Calculated properties

[DFT (r2SCAN)] ordered Hf0.5Zr0.5Os in Fm-3m: volume of the conventional unit cell = 276.8 Å³, number of atoms in the cell = 16
[r2SCAN-L] Hf5Al in Cmmm: volume of the conventional unit cell (12 atoms) = 251.7 Å³, volume per atom = 20.98 Å³
[PET-OMat-S (machine-learned potential)] ordered SnS1.25Se0.5Te0.25 in Cm: volume of the conventional unit cell (24 atoms) = 635.6 Å³
[DFT-PBE] δ-niobium(III) nitride: volume of the conventional unit cell = 87.32 Å³, number of formula units Z = 4, volume per atom = 10.92 Å³